First-principles data

formula & theory & remark & electron barrier height [eV] \\
\hline
GaN channel with an a-Sc₀.₇Ca₀.₃O₁.₁₆N₀.₁₃ dielectric & r²SCAN with hybrid band edges & a learned potential made the glass; this method failed a lab check: barrier for electrons & 1.467 \\